First-principles data

1. Mo₆IrSi (molybdenum iridium silicide) in No. 200, (211) surface plane: DFT-PBEsol surface energy 3.1 J m⁻²
2. Pd₂SnTe (palladium tin telluride) in No. 187, (202̄1) surface plane: r2SCAN+rVV10 surface energy 1.0 J m⁻²
3. Ta-W compound Ta₂W in No. 164, (101̄0) surface plane, 7.9 Å film: HISS (remark: doubtful: it includes the strain energy of another functional's geometry) surface energy 3.6 J m⁻²
4. Mo₂O₃ (molybdenum oxide) in No. 167, (101̄7) surface plane: DFT (r2SCAN) surface energy 2.4 J m⁻²
5. Ta-Ga compound Ta₅Ga₃ in No. 140, (102) surface plane: DFT (r2SCAN) surface energy 2.5 J m⁻²
6. TaAs₄ (tantalum arsenide) in No. 15, (110) surface plane: r2SCAN+rVV10 surface energy 0.6 J m⁻²
7. Bi2Br5Cl in Pm, (001) surface: r2SCAN+rVV10 surface energy 0.1 J m⁻²
8. Pt-Sn compound Pt₃Sn in No. 194, (101̄1) surface plane: DFT (r2SCAN) surface energy 1.5 J m⁻²
9. Sc₅S₇ (scandium sulfide) in No. 12, (010) surface plane, terminated by Sc₅S₇ over Sc₅S₇: DFT (r2SCAN) surface energy 1.1 J m⁻²
10. (110)-oriented F₂Ge surface in No. 19: r2SCAN+D4 surface energy 0.2 J m⁻²
11. (101̄0)-oriented C40 CrSi₂ surface, terminated by a half layer of Cr over 2 Si: DFT (r2SCAN) surface energy 2.5 J m⁻²
12. Zr-Cr-Zn compound Zr₄CrZn₃ in No. 123, (110) surface plane, 6.9 Å film: HISS (remark: doubtful: it includes the strain energy of another functional's geometry) surface energy 1.4 J m⁻²